{"formula": "Mg2AlVO6", "sg": "R3", "xc": "DFT (PBEsol)", "unit cell volume (hexagonal axes, Z = 3) [Å³]": 288.4, "volume per atom [Å³]": 9.613}
{"formula": "Zn3CdS3Se", "sg": "#156", "xc": "r2SCAN meta-GGA", "unit cell volume [Å³]": 173.9, "number of formula units Z": 1}
{"formula": "Nb3Hf5", "sg": "#51", "xc": "r2SCAN meta-GGA", "unit cell volume (Z = 2) [Å³]": 332.0}
{"formula": "V6Fe4Ca3O24", "sg": "#2", "xc": "r2SCAN+U", "unit cell volume (Z = 1) [Å³]": 495.4}
{"formula": "Cu2SiSe2S", "sg": "#36", "xc": "HSE06 hybrid DFT", "unit cell volume (Z = 4) [Å³]": 476.9}
{"formula": "gold(I) bromide", "sg": "#225", "xc": "revPBE+D3(BJ)", "unit cell volume [Å³]": 181.5, "number of atoms in the cell": 8}
{"formula": "Sn2La2O5Se2", "sg": "#139", "xc": "OFR2", "unit cell volume (Z = 2) [Å³]": 401.8, "volume per atom [Å³]": 18.26}
{"formula": "gadolinium pyrogermanate", "sg": "#1", "xc": "r2SCAN meta-GGA", "unit cell volume (66 atoms) [Å³]": 859.3}
{"formula": "Cu2Pd5RuSc8", "sg": "#129", "xc": "r2SCAN meta-GGA", "unit cell volume [Å³]": 561.3, "number of formula units Z": 2}
{"formula": "AlZnSc2", "sg": "#123", "xc": "r2SCAN meta-GGA", "unit cell volume (Z = 1) [Å³]": 75.42}
{"formula": "clausthalite (lead selenide)", "xc": "PET-OMAD-S (machine-learned potential)", "unit cell volume (Z = 4) [Å³]": 227.5}
{"formula": "SnZr2", "sg": "#129", "xc": "r2SCAN meta-GGA", "unit cell volume (Z = 2) [Å³]": 138.0}
{"formula": "barium disilicide", "sg": "#186", "xc": "r2SCAN meta-GGA", "unit cell volume (6 atoms) [Å³]": 160.0, "volume per atom [Å³]": 26.66}
{"formula": "InHf4MgC2", "sg": "#187", "xc": "DFT (PBEsol)", "unit cell volume [Å³]": 140.2, "number of atoms in the cell": 8}
{"formula": "AlGa2BAs4", "sg": "#156", "xc": "DFT-LDA", "unit cell volume (8 atoms) [Å³]": 159.8, "volume per atom [Å³]": 19.97}
{"formula": "C10H9NO5S", "sg": "#2", "xc": "r2SCAN+rVV10", "unit cell volume (Z = 2) [Å³]": 518.4}